Calculated properties

Q: What does r²SCAN give for Cu$_{2}$NiSiSe$_{4}$ [Fmm2, #42]?
A: The shortest Si–Se bond length is 2.30 angstrom, the shortest Ni–Se bond length is 2.38 angstrom and the shortest Cu–Se bond length is 2.39 angstrom.